Calculated properties

1. LiScAs2O7 in C2: r²SCAN volume of the conventional unit cell (Z = 2) 274.1 Å³
2. MgTi₂N₃ in Immm, no. 71: r²SCAN conventional cell volume (Z = 2) 114.7 Å³
3. ordered AlP₀.₇₅As₀.₂₅ in Cm, no. 8: PBE unit cell volume 344.0 Å³, number of atoms in the cell 16
4. VMnGa₅ in P4/mbm, no. 127: r²SCAN unit cell volume (28 atoms) 433.7 Å³
5. La₂BiO₂ in Cmme, no. 67: r²SCAN unit-cell volume (40 atoms) 945.6 Å³, volume per atom 23.64 Å³
6. La₂Pt₃Ga₄Al in P4̄m2, no. 115: r²SCAN unit cell volume 196.8 Å³, number of atoms in the cell 10
7. V₂Al₃C₄ in P6₃/mmc, no. 194: PBE volume of the unit cell 186.5 Å³, number of formula units Z 2
8. AlV2O4 in Fd-3m: r²SCAN unit cell volume 560.6 Å³, number of atoms in the cell 56
9. Zn2SSe in Amm2: rev-vdW-DF2 unit cell volume (8 atoms) 160.3 Å³, volume per atom 20.04 Å³
10. BaLa₂SnO₆ in R3̄, no. 148: SCAN volume of the unit cell (hexagonal axes, Z = 3) 502.9 Å³
11. KIF₆ in R3̄, no. 148: vdW-DF-cx volume of the conventional unit cell (hexagonal axes) 404.4 Å³, number of atoms in the cell 24
12. V4GaGe in P4/mmm: LDA unit cell volume (6 atoms) 78.58 Å³
13. InPd₄Sb₃ in Imm2, no. 44: PBEsol conventional cell volume 318.7 Å³, number of atoms in the cell 16
14. LuF₃ in P3̄m1, no. 164: PET-OMat-S+D3(BJ) (machine-learned potential) unit-cell volume 54.46 Å³, number of formula units Z 1
15. BaIn6 in Cmmm: r²SCAN conventional cell volume (Z = 2) 416.8 Å³, volume per atom 29.77 Å³
16. KTl3Br4 in Pm-3m: PBEsol unit cell volume (8 atoms) 282.1 Å³
17. NaY₂AgSe₄ in P2/m, no. 10: r²SCAN unit cell volume 198.5 Å³, number of formula units Z 1, volume per atom 24.81 Å³
18. AuAlS2 in I-42d: revM06 volume of the conventional unit cell (Z = 4) 337.9 Å³
19. B2 NiGa: SCAN unit-cell volume 23.58 Å³, number of formula units Z 1
20. NbMoC in P4/nmm, no. 129: r²SCAN cell volume V (6 atoms) 78.13 Å³
21. TaRuN₂ in P6̄, no. 174: MACE-MPA-0 (machine-learned potential) unit cell volume 130.1 Å³, number of formula units Z 3, volume per atom 10.84 Å³
22. Mn(NO3)2 in Pa-3: r²SCAN unit cell volume 448.2 Å³, number of formula units Z 4, volume per atom 12.45 Å³
23. Zr₅Al₂C₃ in R3̄m, no. 166: PET-OMAD-S (machine-learned potential) cell volume (hexagonal axes) 484.1 Å³, number of atoms in the cell 30
24. CaRhGe₃ in Pm3̄n, no. 223: r²SCAN unit-cell volume (Z = 8) 732.8 Å³, volume per atom 18.32 Å³